Simulation summary

Within HSE06 + spin-orbit coupling, electrons in BaH2 in P63/mmc is found to have a S (300 K, doping 1e+18 cm⁻³) of -499 μV/K, a S (300 K, doping 1e+19 cm⁻³) of -304 μV/K, a S (300 K, doping 1e+20 cm⁻³) of -130 μV/K and a S (300 K, doping 1e+21 cm⁻³) of -34 μV/K. Within HSE06 + spin-orbit coupling, mobile holes (h⁺) in CuTaO₃ in R3̄, rhombohedral (remark: The holes are so heavy that they may hop rather than move in bands, which the calculation assumes) is found to have a S (300 K, doping 1e+18 cm⁻³) of 849 μV/K, a S (300 K, doping 1e+19 cm⁻³) of 651 μV/K, a S (300 K, doping 1e+20 cm⁻³) of 452 μV/K and a S (300 K, doping 1e+21 cm⁻³) of 253 μV/K. Mobile holes (h⁺) in BaSn₂ in P3̄m1, trigonal was studied in HSE06 + spin-orbit coupling, where its S (300 K, doping 1e+18 cm⁻³) equals 69 μV/K, its S (300 K, doping 1e+19 cm⁻³) equals 88 μV/K and its S (300 K, doping 1e+20 cm⁻³) equals 43 μV/K. Mobile holes (h⁺) in lead selenide in Cmcm, orthorhombic was studied in HSE06 + spin-orbit coupling, where its S (300 K, doping 1e+18 cm⁻³) equals 457 μV/K, its S (300 K, doping 1e+19 cm⁻³) equals 270 μV/K, its S (300 K, doping 1e+20 cm⁻³) equals 119 μV/K and its S (300 K, doping 1e+21 cm⁻³) equals 41 μV/K.